Compound, Space group, Method, Remark, Result
SiF₄, C2/c, r2SCAN+D3(BJ), doubtful: two programs disagree under rev-vdW-DF2, unit cell volume 261.3 Å³; number of formula units Z 4
ScPdAg, Cmcm, r2SCAN+SOC, -, unit-cell volume (Z = 4) 209.9 Å³; volume per atom 17.49 Å³
Mo₃Pr₂O₁₂, C2/c, HSE06, -, volume of the conventional unit cell (68 atoms) 1019 Å³
GaZr₃, P6₃/mmc, PBEsol, -, volume of the conventional unit cell (Z = 2) 159.5 Å³; volume per atom 19.93 Å³
WTiS₂Se₂, Cm, GFN1-xTB (tight binding), doubtful: it relaxed to a cell whose proportions differ from the given one's by over 8%, conventional cell volume 208.3 Å³; number of atoms in the cell 12
SnSb2Te3, P3m1, r2SCAN+rVV10, -, unit cell volume (18 atoms) 578.0 Å³
CmNi₂, Fd3̄m, HSEsol, -, conventional cell volume 355.1 Å³; number of atoms in the cell 24; volume per atom 14.79 Å³
CdBeRb₂As₂, P4̄m2, r2SCAN, -, cell volume (6 atoms) 161.0 Å³
K4BeBi2, R-3m, r2SCAN, -, "volume of the conventional unit cell (hexagonal axes, 21 atoms) 892.3 Å³; volume per atom 42.49 Å³"
Cs₂GeBr₆, Fm3̄m, HSE06, -, unit cell volume 1328 Å³; number of atoms in the cell 36; volume per atom 36.90 Å³
C4F4S3, P-1, r2SCAN+D3(BJ), -, volume of the conventional unit cell (Z = 2) 347.3 Å³
Zn₂MgF₆, P3̄1m, r2SCAN, -, volume of the conventional unit cell (Z = 1) 99.76 Å³